DFT results

At the DFT-r2SCAN level, Mg2WRh5B2 [P4/mbm] shows a resistivity times mean free path along worst axis of 27.8 ×10⁻¹⁶ Ω m².

According to r²SCAN+rVV10, triclinic C<sub>14</sub>H<sub>10</sub>F<sub>6</sub>N<sub>2</sub> [#2] has a hole mass (at 10° from b) of 12 m_e, a hole mass (at 25° from the normal to the bc plane) of 37 m_e and a hole mass (at 13° from the normal to the ab plane) of 47 m_e.

According to r²SCAN+rVV10, Cs2UO4 [Pnma] has a density of 6.21 g/cm³, an energy above competing phases of 179 meV/atom and a cohesive energy of 5.42 eV/atom. Experimentally, Cs2UO4 (I4/mmm) has a density of 6.59 g/cm³ (ceramic, 298 K, theoretical density from X-ray lattice parameters, spark plasma sintered sample, powder XRD).

According to DFT-r2SCAN, K3NiO2 [P41212] has a field gradient Vzz (Ni) of -16.5 ×10²¹ V/m², a field gradient's asymmetry (Ni) of 0.99, a quadrupole coupling size (Ni) of 64.6 MHz, a highest NQR line (Ni) of 37.2 MHz, a field gradient Vzz (O) of -4.13 ×10²¹ V/m² and a field gradient's asymmetry (O) of 0.22.

According to r²SCAN+rVV10, non-crystalline Zr<sub>0.36</sub>Hf<sub>0.26</sub>Nb<sub>0.23</sub>Al<sub>0.15</sub>O<sub>2.04</sub> (remark: a learned potential made the glass) has a Cahill-Pohl minimum thermal conductivity at 300 K of 1.0 W/(m K), a Cahill-Pohl minimum thermal conductivity at high temperature of 1.2 W/(m K), a longitudinal speed of sound of 5.50 km/s and a transverse speed of sound of 2.86 km/s.

According to r²SCAN+U, tetragonal Cs<sub>3</sub>WF<sub>7</sub> [#127] has an other spins edge below the valence band top of 1.54 eV and an other spins edge above the conduction band bottom of 0.95 eV.

According to DFT-r2SCAN, the (11-20) facet of rhombohedral CuAu<sub>31</sub>S<sub>16</sub> [#166] (remark: perhaps lowered by a distortion) has a surface energy of 0.52 J/m2.

At the r²SCAN+U level, ScSnMoO6 [P42nm] (at 300 K) shows a cubic forces at classical thermal displacements percent of harmonic of 14, a four phonon percent of heat carrying phonons scattering of 4 and a tunnelling percent of conductivity of 4.

At the r²SCAN+SOC level, Ti2CoAl3 [P63/mmc] shows an orbital moments (spins along c, Ti) of -0.003 μB, an orbital moments (spins along c, Co) of 0.043 μB, an orbital moments (spins along a, Ti) of -0.007 μB and an orbital moments (spins along a, Co) of 0.038 μB.

According to the Boltzmann equation for a metal (on r²SCAN's electron-phonon coupling, with PBEsol's spin-orbit correction), tetragonal YAu<sub>8</sub>Al<sub>4</sub> [#139] has a mean free path of electrons at 300 K in r2SCAN, with any correction for spin-orbit coupling of 4.2 nm, a phonon-limited resistivity at 300 K of 40.62 μΩ cm, a resistivity at 300 K of a square wire 8 nm wide in r2SCAN, with any correction for spin-orbit coupling of 41.0 μΩ cm, a Drude lifetime of the electrons at 300 K in r2SCAN, with any correction for spin-orbit coupling of 5.9 fs, a ratio of the highest to the lowest resistivity by direction in r2SCAN, with any correction for spin-orbit coupling of 1.59 and a phonon-limited resistivity at 300 K along the best direction in r2SCAN, with any correction for spin-orbit coupling of 30.53 μΩ cm.

According to DFT-r2SCAN, triclinic Ni<sub>8</sub>PdP<sub>2</sub> [#2] has a states at the Fermi level per eV per atom of its element (Ni 3d) of 0.89, a states at the Fermi level per eV per atom of its element (Pd 4d) of 0.86 and a states at the Fermi level per eV per atom of its element (P 3p) of 0.28.

At the DFT-r2SCAN level, orthorhombic Ga<sub>2</sub>AlN<sub>3</sub> [#44] shows an electron Frohlich coupling of 0.524, an electron polaron binding of 51 meV, an electron polaron mass of 0.26 m_e, a hole Frohlich coupling of 1.37 and a hole polaron binding of 135 meV.

At the r²SCAN+rVV10 level, triclinic C<sub>9</sub>H<sub>9</sub>NO<sub>2</sub> [#2] shows an elastic constant (C44) of 10.7 GPa, an elastic constant (C55) of 6.1 GPa, an elastic constant (C66) of 9.5 GPa, an elastic constant (C14) of -0.3 GPa, an elastic constant (C15) of -0.8 GPa and an elastic constant (C16) of -1.1 GPa.

At the r²SCAN shifted to the HSE06 gap level, KNa2H3 [P-3m1] shows an onset of direct absorption at 1 per μm of 4.59 eV, a calculated onset above band gap of 0.05 eV, an onset of direct absorption at 10 per μm of 5.03 eV, a direct absorption at 589 nm of 0.00 per μm and an efficiency of an ideal solar cell 0.5 μm thick by direct absorption of 0.0 %.

At the DFT-r2SCAN level, hexagonal Na<sub>6</sub>WP<sub>4</sub> [#186] (for T = 300 K) shows a cubic forces at classical thermal displacements percent of harmonic of 21, a four phonon percent of heat carrying phonons scattering of 6 and a tunnelling percent of conductivity of 11.

At the r²SCAN+SOC level, p-type conduction in trigonal W<sub>3</sub>MoSe<sub>6</sub>S<sub>2</sub> [#156] (remark: The undoped crystal's own electrons and holes change the coefficient by 10 μV/K or more up to 10¹⁸ per cm³ at 600 K and up to 10¹⁹ at 900 K, and the second set's often at heavier doping and lower temperature too. Those values, of which some even have their sign reversed, hang on the gap, and on giving electrons and holes the same relaxation time. r2SCAN usually makes a gap too narrow. HSE06 gives these bands a gap of 0.78 eV) shows a Seebeck coefficient at 300 K (doping 1e+18 per cm³) of 526 μV/K, a Seebeck coefficient at 300 K (doping 1e+19 per cm³) of 328 μV/K, a Seebeck coefficient at 300 K (doping 1e+20 per cm³) of 137 μV/K and a Seebeck coefficient at 300 K (doping 1e+21 per cm³) of 29 μV/K.

According to DFT-r2SCAN, orthorhombic Sr<sub>2</sub>(PO<sub>4</sub>)Cl [#57] has a hole mass (along b) of 2.7 m_e, a hole mass (along a) of 3.5 m_e and a hole mass (along c) of 27 m_e.

According to r²SCAN+rVV10, monoclinic Cr<sub>2</sub>IrSe<sub>5</sub> [#6] has a formation energy of -0.60 eV/atom.

At the DFT-r2SCAN level, nitrogen replacing silicon at the interface between Ti<sub>5</sub>Si<sub>3</sub>(10-11) and Si(001) (0.56 × 10¹⁴ atoms per square centimeter) (remark: another sort of site lies lower; an idealized interface; this method failed its lab check) shows a shift of the electron barrier (doped less clean) of 0.01 eV.

At the r²SCAN+U+rVV10 level, triclinic K<sub>2</sub>CdFeCl<sub>6</sub> [#2] shows an electron density of states mass of 1.2 m_e, an effective density of conduction states at 300 K of 3.3e+19 per cm³, a distance to the next conduction band of its spin of 0.12 eV, a hole mass of 6.6 m_e, a hole density of states mass of 6.5 m_e and an effective density of valence states at 300 K of 4.1e+20 per cm³.

According to r²SCAN+rVV10, a film of hexagonal vanadium aluminum carbide (0001) on tetragonal silver indium selenide (110), coincidence cell 2 (remark: this method failed a lab check: work of separation) has a work of separation of 2.65 J/m².

At the r²SCAN+rVV10 level, monoclinic Sr<sub>2</sub>P<sub>2</sub>Se<sub>6</sub> [#14] shows a distance to the next valence band of 0.00 eV.

According to DFT-HSE06, the (110) surface of Mg3Zn2Sn [P4/mmm] (11.7 Å film) has a density of states within about 0.2 eV of the Fermi level of 0.334 states/eV per atom.

According to LAK, orthorhombic dicobalt nitride (Co<sub>2</sub>N) [#58] ([010], [100] shear strain component = +1.8%) has a density of states within about 0.2 eV of the Fermi level of 0.751 states/eV per atom.